DFT results

[PBEsol] L12 Pd3Pt (remark: doubtful): enthalpy of mixing ΔH_mix with respect to pure Fm-3m palladium and Fm-3m platinum = -18.22 meV atom⁻¹
[rSCAN] L12 PdPt3 (remark: doubtful: it includes the strain energy of another functional's geometry): enthalpy of mixing ΔH_mix with respect to pure Fm-3m palladium and Fm-3m platinum = -32.03 meV atom⁻¹